CoNiGeSi (Pmm2) | PET-OMat-S (machine-learned potential) (remark: doubtful: it relaxed to a cell whose proportions differ from the given one's by over 8%) | cell volume (Z = 1): 49.11 Å³ | volume per atom: 12.28 Å³
PbSnBi2 (R3m) | MACE-MPA-0 (machine-learned potential) (remark: doubtful: it relaxed to a cell whose proportions differ from the given one's by over 8%) | cell volume (hexagonal axes): 419.7 Å³ | number of atoms in the cell: 12 | volume per atom: 34.97 Å³
CsCaBr3 (Cmcm) | PET-MAD-S 1.6+D3(BJ) (machine-learned potential) | cell volume: 701.4 Å³ | number of atoms in the cell: 20
NbPtAg4 (P2/m) | GGA-PBEsol | cell volume: 98.39 Å³ | number of atoms in the cell: 6
Co₂Cu₂Al (I4/mmm) | GGA-PBEsol | cell volume (Z = 2): 111.3 Å³
Ce3Ru7Si6 (Cmmm) | r2SCAN meta-GGA | cell volume: 546.6 Å³ | number of atoms in the cell: 32
YInTeSe (R3m) | SevenNet-l3i5 (machine-learned potential) | cell volume (hexagonal axes, 12 atoms): 392.2 Å³ | volume per atom: 32.69 Å³
Ni₄Zn₅Ga (C2/m) | r2SCAN meta-GGA | cell volume: 260.4 Å³ | number of formula units Z: 2